| formula | symmetry | case | functional | remark | result |
|---|---|---|---|---|---|
| Pd8SnTe2 | C2/m | - | r2SCAN | - | unscreened plasma energy of free electrons 3.69 eV; least unscreened plasma energy over polarisations 2.91 eV; lowest plasmon 13.35 eV; plasmonic quality −ε1/ε2 at 633 nm 0.44; sunlight absorbed by an opaque piece 37 %; daylight through a 10 nm film 27 % |
| InLiNa2P2 | Ibam | - | r²SCAN shifted to the HSE06 gap | - | refractive index at 589 nm (along a) 3.15; refractive index at 589 nm (along b) 3.11; refractive index at 589 nm (along c) 3.40 |
| VMnNa2Se4 | P2/m | - | r2SCAN | - | field gradient Vzz (Mn) -1.09 ×10²¹ V/m²; field gradient's asymmetry (Mn) 0.89; quadrupole coupling size (Mn) 8.67 MHz; highest NQR line (Mn) 2.34 MHz; field gradient Vzz (V) 4.57 ×10²¹ V/m²; field gradient's asymmetry (V) 0.90 |
| Hf2ON2 | I4/mmm | - | r2SCAN | - | bulk modulus 168 GPa |
| CaH2P2O7 | C2/c | - | r2SCAN | without LO-TO splitting | highest zone-center phonon frequency 2832 cm⁻¹ |
| RuMn5V4 | P4/mmm | - | r2SCAN | - | interband ε2 (3 eV) 27; interband ε2 (5 eV) 9.5 |
| Pa3Ge | Pm-3m | - | PBEsol | - | volume 21.6 Å³ per atom |
| ordered Mg0.2Hg0.4Cd0.4Te | I-4m2 | - | r²SCAN + spin-orbit coupling | The undoped crystal's own electrons and holes change the coefficient by 10 μV/K or more up to 10¹⁸ per cm³ at 600 K and up to 10¹⁹ at 900 K, and the second set's often at heavier doping and lower temperature too. Those values, of which some even have their sign reversed, hang on the gap, and on giving electrons and holes the same relaxation time. r2SCAN usually makes a gap too narrow. HSE06 gives these bands a gap of 0.77 eV | undoped Seebeck coefficient (300 K) -619 μV/K; undoped Seebeck coefficient (600 K) -312 μV/K; undoped Seebeck coefficient (900 K) -209 μV/K |
| high-pressure clinoenstatite (MgSiO3) | C2/c | F_{O}, site 8f at 0.12 0.27 0.13, in the growth that favours it most | r²SCAN with HSE06 band edges | - | formation energy with Fermi level at valence band top (charge +1) -2.68 eV; formation energy with Fermi level at valence band top (charge -1) 7.98 eV |
| PdRbPS4 | I4/mcm | - | r2SCAN | - | r2SCAN gap without the coupling 1.63 eV |
| TaTlTeO6 | P312 | - | r2SCAN | - | mean Bader charge (Tl) 0.88 e; mean Bader charge (Ta) 3.01 e; mean Bader charge (Te) 3.42 e; mean Bader charge (O) -1.22 e |
| LaP5 | P21/m | - | HSE06 + spin-orbit coupling | - | undoped carriers of each sign (300 K) 1.9e+14 per cm³; undoped carriers of each sign (600 K) 2.1e+17 per cm³; undoped carriers of each sign (900 K) 2.9e+18 per cm³ |
| Nb5Ge3 | P63/mcm | - | r2SCAN | - | volume 16.9 Å³ per atom |
| ThTe2Cl2 | C2/m | - | HSE06 | - | calculated band gap 0.00 eV |
| CuWTi | P4/nmm | (001) surface, terminated by Cu over Cu and, on the other side, terminated by Ti over W | r2SCAN | - | mean surface energy 2.14 J/m²; mean tensile surface stress averaged over directions 1.7 N/m |
| AgBC4N4 | P-43m | +1.6% uniaxial strain along [001], other dimensions held | r2SCAN | - | calculated band gap 4.55 eV |
| AgGa5 | I4/mcm | - | r2SCAN | - | volume 18.3 Å³ per atom |
| majindeite (Mo3Mg2O8) | - | Mo_{Mg}, site 2b at 1/3 2/3 0.39 | r²SCAN with HSE06 band edges | further charges may be stable | zero phonon line (electron capture at charge +2) 1.20 eV; relaxation energy (electron capture at charge +2) 0.33 eV; mean phonon energy (electron capture at charge +2) 57 meV; lower bound on the Huang Rhys factor (electron capture at charge +2) 5.8; classical barrier to nonradiative capture (electron capture at charge +2) 0.57 eV; emission peak if radiative (electron capture at charge +2) 0.87 eV |
| NiCo2Sc6 | Immm | - | r2SCAN | - | largest spin moment within a sphere 0.76 μB |
| K3MgCO7P | Pmmn | - | r2SCAN | has imaginary modes; without LO-TO splitting | highest zone-center phonon frequency 1522 cm⁻¹ |
| UNa2TeO7 | Ama2 | at 300 K | r2SCAN | - | cubic forces at classical thermal displacements percent of harmonic 14; four phonon percent of heat carrying phonons scattering 21; tunnelling percent of conductivity 28 |
| Fe2CuRbCl8 | C2/m | 57Fe Mössbauer spectrum | r²SCAN+rVV10 | - | isomer shift against α-iron (Fe) 0.38 mm/s; quadrupole splitting (Fe) -0.41 mm/s; field gradient Vzz (Fe) -2.42 ×10²¹ V/m²; field gradient's asymmetry (Fe) 0.34; spin moment in atomic sphere (Fe) 3.73 μB |
| BiLa2NaO6 | P21/c | - | HSE06 | - | calculated least direct gap 4.12 eV; calculated band gap with spin-orbit coupling 3.98 eV; calculated least direct gap with spin-orbit coupling 4.14 eV |
| LaYCu2S4 | P-3m1 | +0.75% biaxial strain in the (11-20) plane | r2SCAN | without LO-TO splitting | highest zone-center phonon frequency 425 cm⁻¹ |
| AlCo2Ta2As | Ama2 | - | MACE-MPA-0 (machine-learned potential) | - | bulk modulus 196 GPa |
| HfZrNbTe2 | I4mm | - | r²SCAN+rVV10 | - | formation energy -0.73 eV per atom |
| α-FeB2O4 | - | - | HSE06 | - | calculated band gap 4.08 eV |
| ZrEu4N4 | C2/c | (151) surface | r2SCAN | - | work function 2.19 eV |
| NiTi4Hf | P4/mmm | - | r2SCAN | - | mean Bader charge (Hf) -0.35 e; mean Bader charge (Ti) 0.53 e; mean Bader charge (Ni) -1.46 e |
| Pt3RuCe4 | Pmm2 | - | r2SCAN | - | states at Fermi level with spin-orbit coupling 1.60 per eV per atom |
| NaV2Cl6 | C2/m | - | r²SCAN+U | - | unscreened plasma energy of free electrons 0.35 eV; least unscreened plasma energy over polarisations 0.12 eV; lowest plasmon 0.62 eV; width of clear window above plasmon 4.44 eV; sunlight absorbed by an opaque piece 90 %; daylight through a 10 nm film 97 % |
| MoInAgO5 | C2/c | - | r2SCAN | - | density 5.55 g/cm³ |